Simulation summary

Compound, Symmetry, Method, Result
W2MoO9, Cmmm, PET-MAD-S 1.6 (machine-learned potential), volume of the conventional unit cell (Z = 2) 357.5 Å³; volume per atom 14.90 Å³
monoclinic La2Se3O9, "Cc, #9", r2SCAN meta-GGA, unit cell volume (Z = 4) 866.3 Å³; volume per atom 15.47 Å³
monoclinic ordered Si0.5Sn0.375Ge0.125, "Pm, #6", GGA-PBE, cell volume 210.3 Å³; number of atoms in the cell 8; volume per atom 26.29 Å³
tetragonal NiPdNbTa, "P4mm, #99", PET-OMat-S (machine-learned potential), conventional cell volume (4 atoms) 62.91 Å³